Computed values

Formula & Space group & Theory & Remark & Result \\
\hline
Sn4SiGe5 & #160 & rSCAN & - & unit cell volume (hexagonal axes) 824.2 Å³; number of formula units Z 3 \\
LuY3Cu4Mg12S20 & #25 & r²SCAN & - & unit cell volume 727.2 Å³; number of atoms in the cell 40; volume per atom 18.18 Å³ \\
Sn2S3Se & C2/m & rev-vdW-DF2 & - & unit cell volume (24 atoms) 584.7 Å³ \\
Zr4C3P & #166 & MACE-MPA-0 (machine-learned potential) & - & unit cell volume (hexagonal axes, 24 atoms) 343.0 Å³; volume per atom 14.29 Å³ \\
CaZrO2I2 & #99 & PBE+D3(BJ) & - & unit cell volume (6 atoms) 131.8 Å³ \\
Ag3BrI2 & #44 & PET-MAD-S 1.6 (machine-learned potential) & - & unit cell volume (Z = 2) 405.8 Å³; volume per atom 33.82 Å³ \\
Ni3Rh & #221 & optPBE-vdW & - & unit cell volume 47.74 Å³; number of formula units Z 1 \\
Sr3MnRuO7 & I4mm & r2SCAN+U & - & unit cell volume 309.1 Å³; number of atoms in the cell 24; volume per atom 12.88 Å³ \\
Sb2Te2Se & Immm & PBEsol+D3(BJ) & - & unit cell volume 286.7 Å³; number of formula units Z 2 \\
Ba2ZnN2 & I4/mmm & HSE06 & - & unit cell volume 224.9 Å³; number of formula units Z 2 \\
NbMo & Cmmm & SCAN+rVV10 & - & unit cell volume (Z = 2) 65.93 Å³ \\
Rh2HfAl & I4/mmm & r²SCAN & - & unit cell volume 122.6 Å³; number of atoms in the cell 8 \\
Zr4O & #221 & r²SCAN & - & unit cell volume 94.18 Å³; number of formula units Z 1 \\
MgPt2 & #227 & HSE12s & - & unit cell volume (Z = 8) 408.2 Å³ \\
Fe7Co3Al10 & #10 & r²SCAN & - & unit cell volume (Z = 1) 243.8 Å³ \\
BeCN2 & Cmc21 & r²SCAN & - & unit cell volume 120.6 Å³; number of formula units Z 4 \\
indium mononitride & #187 & GFN1-xTB (tight binding) & doubtful: it relaxed to a cell whose proportions differ from the given one's by over 8% & unit cell volume 67.08 Å³; number of atoms in the cell 4 \\
Al2PuAmO6 & #121 & r2SCAN+U & - & unit cell volume 211.2 Å³; number of atoms in the cell 20 \\
Pr2Zr2O7 & Fd-3m & r²SCAN & - & unit cell volume (Z = 8) 1244 Å³; volume per atom 14.14 Å³ \\
Co3Cu5 & #10 & EAM (force field) & - & unit cell volume (Z = 1) 92.31 Å³; volume per atom 11.54 Å³ \\
Ti5Fe4Au & #123 & SG4 & - & unit cell volume (10 atoms) 132.4 Å³ \\
SrZn2AlSi & Imm2 & r2SCAN+rVV10 & - & unit cell volume (10 atoms) 193.3 Å³ \\
NiIr & #123 & rSCAN & - & unit cell volume 24.80 Å³; number of atoms in the cell 2 \\
YNbF6 & P-1 & r²SCAN & - & unit cell volume 475.2 Å³; number of atoms in the cell 32 \\